DFT results

La2RuAu3Al4 [P-4m2]; r²SCAN; spectral width of the hyperbolic regime: 0.00 eV; mean imaginary dielectric constant ε₂ due to interband transitions at wavelengths of 800 to 2500 nm: 39
Sr8Mg [I4/mmm]; r²SCAN; spectral width of the hyperbolic regime: 0.00 eV; mean imaginary dielectric constant ε₂ due to interband transitions at wavelengths of 800 to 2500 nm: 25
Ba2NiAsN [P4/mmm]; r²SCAN; spectral width of the hyperbolic regime: 2.10 eV; mean imaginary dielectric constant ε₂ due to interband transitions at wavelengths of 800 to 2500 nm: 3.2
Ba2CaPd4In3 [P-4m2]; r²SCAN; spectral width of the hyperbolic regime: 0.00 eV; mean imaginary dielectric constant ε₂ due to interband transitions at wavelengths of 800 to 2500 nm: 32
YTe2 [Immm]; r2SCAN+rVV10; spectral width of the hyperbolic regime: 1.70 eV; mean imaginary dielectric constant ε₂ due to interband transitions at wavelengths of 800 to 2500 nm: 7.3
LaMg4Zn [P-62m]; r²SCAN; spectral width of the hyperbolic regime: 0.00 eV; mean imaginary dielectric constant ε₂ due to interband transitions at wavelengths of 800 to 2500 nm: 54
Ni6ZnGa5 [Cmmm]; r²SCAN; spectral width of the hyperbolic regime: 0.00 eV; mean imaginary dielectric constant ε₂ due to interband transitions at wavelengths of 800 to 2500 nm: 4.2
Ni2SiP [Pmmn]; r²SCAN; spectral width of the hyperbolic regime: 0.00 eV; mean imaginary dielectric constant ε₂ due to interband transitions at wavelengths of 800 to 2500 nm: 24
CaMgAuAl [Amm2]; r²SCAN; spectral width of the hyperbolic regime: 0.00 eV; mean imaginary dielectric constant ε₂ due to interband transitions at wavelengths of 800 to 2500 nm: 35
YMgPd2Ga2 [P-3m1]; r²SCAN; spectral width of the hyperbolic regime: 0.00 eV; mean imaginary dielectric constant ε₂ due to interband transitions at wavelengths of 800 to 2500 nm: 30
Ba2Pd4ZnAs3 [P-4m2]; r²SCAN; spectral width of the hyperbolic regime: 0.00 eV; mean imaginary dielectric constant ε₂ due to interband transitions at wavelengths of 800 to 2500 nm: 24
Y3Ni3Al8 [C2/m]; r²SCAN; spectral width of the hyperbolic regime: 0.00 eV; mean imaginary dielectric constant ε₂ due to interband transitions at wavelengths of 800 to 2500 nm: 40
CuSi3P4 [Fmm2]; r²SCAN; spectral width of the hyperbolic regime: 0.92 eV; mean imaginary dielectric constant ε₂ due to interband transitions at wavelengths of 800 to 2500 nm: 5.3
YAu2Al3 [P6/mmm]; r²SCAN; spectral width of the hyperbolic regime: 0.00 eV; mean imaginary dielectric constant ε₂ due to interband transitions at wavelengths of 800 to 2500 nm: 35
La2RuInC [P4/mmm]; r²SCAN; spectral width of the hyperbolic regime: 0.00 eV; mean imaginary dielectric constant ε₂ due to interband transitions at wavelengths of 800 to 2500 nm: 31
La8Ga2Ge [C2/m]; r²SCAN; spectral width of the hyperbolic regime: 0.00 eV; mean imaginary dielectric constant ε₂ due to interband transitions at wavelengths of 800 to 2500 nm: 49